Q: What does DFT (r2SCAN) give for Ba2P2O7 in P1?
A: The formation energy is -3.0 eV/atom.